At the r²SCAN level, Hf2TiNi2Pd2As4 in Pm shows a cell volume V (11 atoms) of 182.3 Å³ and a volume per atom of 16.57 Å³. According to PET-OMat-S+D3(BJ) (machine-learned potential), TeAsBr in P3m1 has a cell volume V of 85.17 Å³, a number of formula units Z of 1 and a volume per atom of 28.39 Å³.